Sn$_2$Zn$_2$As$_3$P (C2), point defect Al$_{\mathrm{Zn}}$ | HSE06 | (+1/0) defect level above the top of the valence band: 0.97 eV | (+1/0) defect level below the bottom of the conduction band: 0.00 eV
TiO2(B) (C2/m), O vacancy, site 4i at 0.13 0 0.5 | HSE06 (remark: further charges may be stable) | (+2/+1) defect level above the top of the valence band: 3.95 eV | (+2/+1) defect level below the bottom of the conduction band: 0.43 eV
HfZrO4 (Pc), Ga on Hf's site next to Sc on Hf's site, an ordered alloy | PBE0 (remark: the host may rearrange around Ga_Hf–Sc_Hf(0)) | (0/-2) defect level above the top of the valence band: 1.67 eV
Li2ZnSnSe4 (Pc), Se vacancy, site 2a at 0.87 0.35 0.75 | DD-RSH-CAM (remark: further charges may be stable) | (+2/+1) defect level above the top of the valence band: 1.17 eV | (+2/+1) defect level below the bottom of the conduction band: 2.08 eV | (+1/0) defect level above the top of the valence band: 1.30 eV | (+1/0) defect level below the bottom of the conduction band: 1.95 eV
GeIrSe (P2$_1$), point defect F$_{\mathrm{Se}}$, 2a position with (x, y, z) = (0.34, 0.26, 0.94) | r²SCAN with HSE06 band edges | (+1/0) defect level above the top of the valence band: 0.55 eV | (+1/0) defect level below the bottom of the conduction band: 0.80 eV | (0/-1) defect level above the top of the valence band: 0.66 eV | (0/-1) defect level below the bottom of the conduction band: 0.69 eV
K2ZrSi3O9 (P63/m), interstitial H | r²SCAN with HSE06 band edges | (+1/-1) defect level above the top of the valence band: 4.46 eV | (+1/-1) defect level below the bottom of the conduction band: 2.22 eV
chalcopyrite ZnSiP2 (I-42d), interstitial H | r²SCAN with HSE06 band edges | (+1/-1) defect level above the top of the valence band: 1.33 eV | (+1/-1) defect level below the bottom of the conduction band: 0.66 eV
alpha-Al2O3 (R-3c), N on O's site next to interstitial Cu | HSE06 (remark: the host may rearrange around N_O–Cu_i(-2)) | (0/-2) defect level above the top of the valence band: 7.63 eV | (0/-2) defect level below the bottom of the conduction band: 0.48 eV
zinc oxide (ZnO) (P6$_3$mc), vanadium-for-Zn substitution, 2b site (1/3, 2/3, 0.83) | HSE06 (remark: further charges may be stable) | (+3/+2) defect level above the top of the valence band: 0.47 eV | (+3/+2) defect level below the bottom of the conduction band: 1.97 eV | (+2/+1) defect level above the top of the valence band: 1.22 eV | (+2/+1) defect level below the bottom of the conduction band: 1.22 eV
BaSiP$_2$O$_8$ (C2/m), point defect K$_{\mathrm{Ba}}$ | r²SCAN with HSE06 band edges (remark: further charges may be stable) | (0/-1) defect level above the top of the valence band: 1.21 eV | (0/-1) defect level below the bottom of the conduction band: 6.19 eV
TiSi$_2$O$_6$ (C2/c), point defect V$_{\mathrm{Si}}$ | HSE06 | (-1/-2) defect level above the top of the valence band: 3.50 eV | (-1/-2) defect level below the bottom of the conduction band: 1.72 eV | (-2/-4) defect level above the top of the valence band: 4.51 eV | (-2/-4) defect level below the bottom of the conduction band: 0.70 eV
Zn4BeS5 (I-4m2), Al on Be's site | HSE06 | (+1/-1) defect level above the top of the valence band: 3.55 eV | (+1/-1) defect level below the bottom of the conduction band: 0.20 eV
Mg3CdTe4 (P-4m2), Li on Cd's site | DD-RSH-CAM (remark: further charges may be stable) | (+1/-1) defect level above the top of the valence band: 0.67 eV | (+1/-1) defect level below the bottom of the conduction band: 2.72 eV
Tl3Cu3Ta2S8 (C2), Cu on Ta's site | DD-RSH-CAM | (+1/-1) defect level above the top of the valence band: 1.18 eV | (+1/-1) defect level below the bottom of the conduction band: 1.92 eV | (-1/-2) defect level above the top of the valence band: 1.55 eV | (-1/-2) defect level below the bottom of the conduction band: 1.55 eV | (-2/-3) defect level above the top of the valence band: 1.79 eV | (-2/-3) defect level below the bottom of the conduction band: 1.31 eV
HfAg$_2$F$_6$ (P$\bar{6}$2m), point defect Ta$_{\mathrm{Hf}}$ | r²SCAN with HSE06 band edges (remark: further charges may be stable) | (+1/0) defect level above the top of the valence band: 3.60 eV
kyawthuite (bismuth antimonate), point defect Sb$_{\mathrm{Bi}}$ | DD-RSH-CAM | (+2/+1) defect level above the top of the valence band: 0.13 eV | (+2/+1) defect level below the bottom of the conduction band: 4.93 eV | (+1/0) defect level above the top of the valence band: 1.24 eV | (+1/0) defect level below the bottom of the conduction band: 3.82 eV
delafossite silver indium oxide, point defect Cl$_{\mathrm{O}}$ | HSE06 (remark: further charges may be stable) | (+1/0) defect level above the top of the valence band: 1.56 eV | (+1/0) defect level below the bottom of the conduction band: 0.06 eV
SrTeSe$_2$ (Pm), point defect As$_{\mathrm{Se}}$, multiplicity 2, Wyckoff letter c, fractional position -0.01, 0.25, 0.65 | r²SCAN+rVV10 with HSE06 band edges | (0/-1) defect level above the top of the valence band: 0.07 eV | (0/-1) defect level below the bottom of the conduction band: 0.87 eV
α-GeSe (Pnma), Ge on Se's site | HSE06 (remark: further charges may be stable) | (0/-2) defect level above the top of the valence band: 0.62 eV | (0/-2) defect level below the bottom of the conduction band: 0.74 eV
CuNa$_2$H$_3$ (Cmce), point defect V$_{\mathrm{H}}$, 8f site at (0, 0.16, 0.95) | r²SCAN with HSE06 band edges (remark: further charges may be stable) | (+1/0) defect level above the top of the valence band: 1.75 eV | (+1/0) defect level below the bottom of the conduction band: 1.90 eV | (0/-1) defect level above the top of the valence band: 2.58 eV | (0/-1) defect level below the bottom of the conduction band: 1.06 eV
beta-magnesium molybdate (C2/m), point defect Fe$_{\mathrm{Mg}}$, Wyckoff site 4i, x = 0.2, y = 0, z = 0.36 | HSE06 | (+1/0) defect level above the top of the valence band: 2.72 eV | (+1/0) defect level below the bottom of the conduction band: 2.48 eV
ScInB$_2$O$_6$ (R$\bar{3}$), point defect V$_{\mathrm{In}}$ | HSE06 | (+1/0) defect level above the top of the valence band: 1.00 eV | (+1/0) defect level below the bottom of the conduction band: 4.98 eV | (-2/-3) defect level above the top of the valence band: 1.66 eV | (-2/-3) defect level below the bottom of the conduction band: 4.32 eV
strontium aluminum fluoride (SrAlF$_5$) (P2$_1$/c), point defect Al$_{\mathrm{i}}$ | r²SCAN with HSE06 band edges (remark: further charges may be stable) | (+3/+1) defect level above the top of the valence band: 6.66 eV | (+3/+1) defect level below the bottom of the conduction band: 3.15 eV
InSiO3 (P-31m), Cl on O's site | HSE06 | (+1/0) defect level above the top of the valence band: 3.62 eV | (+1/0) defect level below the bottom of the conduction band: 0.73 eV | (0/-1) defect level above the top of the valence band: 3.96 eV | (0/-1) defect level below the bottom of the conduction band: 0.39 eV
zirconia (ZrO$_2$) (Pca2$_1$), point defect Si$_{\mathrm{Zr}}$ | DD-RSH-CAM (remark: further charges may be stable) | (+4/+2) defect level above the top of the valence band: 1.57 eV | (+4/+2) defect level below the bottom of the conduction band: 4.87 eV | (+2/0) defect level above the top of the valence band: 1.90 eV | (+2/0) defect level below the bottom of the conduction band: 4.55 eV | (0/-1) defect level above the top of the valence band: 5.44 eV | (0/-1) defect level below the bottom of the conduction band: 1.01 eV
GaZn$_2$CuS$_4$ (I$\bar{4}$2m), point defect F$_{\mathrm{S}}$ | HSE06 | (+1/-1) defect level above the top of the valence band: 1.83 eV | (+1/-1) defect level below the bottom of the conduction band: 0.80 eV
SnPbTe$_2$ (R$\bar{3}$m), point defect V$_{\mathrm{Te}}$ | r²SCAN+rVV10 with HSE06 band edges (remark: further charges may be stable) | (+2/0) defect level above the top of the valence band: 0.40 eV | (+2/0) defect level below the bottom of the conduction band: 0.26 eV
2H-WSe2 (P63/mmc), interstitial W | DD-RSH-CAM | (-1/-2) defect level above the top of the valence band: 1.36 eV | (-1/-2) defect level below the bottom of the conduction band: 0.16 eV
NiAs-type MgTe (P63/mmc), Cu on Mg's site | r²SCAN+rVV10 with HSE06 band edges (remark: further charges may be stable) | (0/-1) defect level above the top of the valence band: 0.69 eV | (0/-1) defect level below the bottom of the conduction band: 0.82 eV
BaGe4O9 (P321), C on O's site, site 6g at 0.25 0.51 0.33 | r²SCAN with HSE06 band edges (remark: further charges may be stable; The perfect crystal gains by a distortion that a defect or a carrier set off in another calculation, so it is probably unstable at 0 K, and these numbers are for the undistorted form) | (-1/-2) defect level above the top of the valence band: 4.71 eV
K$_4$(H$_2$P$_2$O$_7$)$_2$·H$_2$O (C2/c), point defect V$_{\mathrm{O}}$, reduced coordinates (0, 0.5, 0.25), position 4e | DD-RSH-CAM (remark: further charges may be stable) | (+2/0) defect level above the top of the valence band: 5.06 eV | (+2/0) defect level below the bottom of the conduction band: 5.38 eV
KSi$_2$P$_3$ (C2/c), point defect S$_{\mathrm{P}}$, 8f site at (0.17, 0.06, 0.94) | r²SCAN with HSE06 band edges (remark: further charges may be stable) | (+1/0) defect level above the top of the valence band: 1.64 eV | (+1/0) defect level below the bottom of the conduction band: 0.04 eV